First-principles data

Calculations on NiTiMoO6 (P42nm) with r2SCAN+U (remark: has imaginary modes; without LO-TO splitting) yield a highest Γ-point phonon frequency of 856 1/cm.
Calculations on cubic diamond (C) (under biaxial strain of -3% in the (110) plane) with r2SCAN (remark: without LO-TO splitting) yield a highest Γ-point phonon frequency of 1440 1/cm. In experiments on unstrained C (diamond, Fd-3m), the highest zone-centre phonon is 1332 cm⁻¹ (single crystal, Raman).